Simulation summary

crystal; space group; method; remark; result
Sc-Hf-Ir compound ScHf2Ir9; P4/mmm, No. 123; r²SCAN; -; "energy above the ground-state hull 9 meV/atom; cohesive energy Ec 7.52 eV per atom; DOS at EF 0.91 per eV per atom; band-structure Sommerfeld coefficient γ_band 25.6 mJ/(mol K²); calculated density 19.37 g/cc; SOC-corrected formation energy -0.773 eV per atom"
LaRh3As; I4mm; r²SCAN; -; "energy above the ground-state hull 15 meV/atom; cohesive energy Ec 5.41 eV per atom; DOS at EF 0.54 per eV per atom; band-structure Sommerfeld coefficient γ_band 6.40 mJ/(mol K²); calculated density 9.53 g/cc"
amorphous Al-La-Zr-O (cation ratio Al:La:Zr = 53:38:9); -; r²SCAN+rVV10; a learned potential made the glass; "vibrational entropy at 300 K 2.29 k_B per atom; zero-point energy 73.2 meV/atom"
CeTcAsN; P4/nmm, No. 129; r²SCAN; -; "energy above the ground-state hull 3 meV/atom; cohesive energy Ec 5.54 eV per atom; DOS at EF 0.34 per eV per atom; band-structure Sommerfeld coefficient γ_band 3.16 mJ/(mol K²); calculated density 7.76 g/cc"